Formula & Space group & Method & Net magnetic moment [μB per formula unit] \\
\hline
TiTaPt2 & Cmmm, No. 65 & DFT (r2SCAN) & 0.00 \\
CsNaCo4As4 & P4/mmm, No. 123 & DFT-PBEsol & 0.00 \\
Cs3ZnCl5 & I4/mcm, No. 140 & r²SCAN+rVV10 & 0.00 \\
LuSnGe & Cmcm, No. 63 & DFT (r2SCAN) & 0.00 \\